Computed values

[HSE] mercury zinc selenide (Hg₃Zn₄Se₇) (R3), on the lattice of Cd3Zn4Se7: lowest zone-centre optic mode frequency (negative when imaginary) = 33.37 1/cm
[r²SCAN] La₁₂Ir₆Sn intermetallic (Im3̄): volume-normalized absorption cross section of a small nanosphere in water (400–700 nm) = 17 μm²/μm³, volume-normalized absorption cross section of a small nanosphere in water (700–1350 nm) = 4.5 μm²/μm³
[r²SCAN + SOC] SrScSi₄N₇ (P6₃mc), free holes: Seebeck coefficient at 300 K and a carrier concentration of 1e+18 cm⁻³ = 699 μV K⁻¹, Seebeck coefficient at 300 K and a carrier concentration of 1e+19 cm⁻³ = 500 μV K⁻¹, Seebeck coefficient at 300 K and a carrier concentration of 1e+20 cm⁻³ = 303 μV K⁻¹, Seebeck coefficient at 300 K and a carrier concentration of 1e+21 cm⁻³ = 110 μV K⁻¹
[r²SCAN] La₆RuPt₃ intermetallic (P2₁/c): density of states at the Fermi level with spin-orbit coupling = 0.61 per eV per atom, atomisation energy per atom including spin-orbit effects = 5.29 eV/atom
[HSE] C₂₄H₂₄N₂O₈ (P1̄): calculated direct band gap = 3.32 eV, calculated band gap including spin-orbit coupling = 3.26 eV
[r²SCAN] AgSn₂ intermetallic (I4/mcm) (remark: doubtful: the k-mesh, or the interpolation on it, may be too coarse): max. Γ phonon freq. (computed cell) = 154.2 1/cm
[SevenNet-l3i5 (machine-learned potential)] Au₄Ag intermetallic (C2/m), (110) facet, 6.9 Å film (remark: doubtful): specific surface energy = 0.91 J/m2
[GGA-PBEsol] Ta₄W₃Mo₄ intermetallic (C2/m), neutral W vacancy defect (next to 4 Mo, 2 Ta and 2 W), 44-atom cell: density of electronic states g(E) within roughly 0.4 eV on either side of the Fermi level = 0.630 states/eV per atom
[r²SCAN] BaTiN2 (P4/nmm), at 300 K: phonon thermal conductivity in the a direction inside one 100 nm grain = 7.1 W/(m K), b-axis lattice thermal conductivity of a single 100 nm grain = 7.1 W/(m K), intragrain lattice thermal conductivity along c for a grain size of 100 nm = 3.8 W/(m K)
[r²SCAN] Ca₅₉Zr₂₀Ti₁₆P₅ glass (remark: a learned potential made the glass; the alloy has partly unmixed): density d = 2.57 g/cc
[r²SCAN] Ba₆Y₂PtRu₃O₁₈ (P3m1): convex hull distance ΔE_hull = 3 meV/atom, cohesive energy = 5.67 eV/atom, ρ_calc = 6.74 g/cc, E_form (SOC) = -2.467 eV/atom
[HSE] vanadium nitride (V₃N) (P6̄m2), on the lattice of Mn3N: calculated bandgap energy = 0.00 eV; vs observed: unstrained V3N (phase not stated): band gap 0 eV (metallic, no gap)